First-principles data

Crystal & Symmetry & Method & Remark & Result \\
\hline
NbSiC$_2$ & No. 156 & GGA-PBE & - & unit-cell volume (Z = 3) 148.9 Å³; volume per atom 12.40 Å³ \\
RbNp2Br11 & Ibam & r2SCAN+U & - & cell volume V (Z = 4) 2457 Å³ \\
CuBe2GaS4 & I-42m & r2SCAN meta-GGA & - & conventional cell volume 262.9 Å³; number of atoms in the cell 16 \\
Mn$_2$Fe$_3$In$_3$ & No. 47 & GGA-PBEsol & doubtful: it relaxed to a cell whose proportions differ from the given one's by over 8% & volume of the unit cell 117.2 Å³; number of formula units Z 1 \\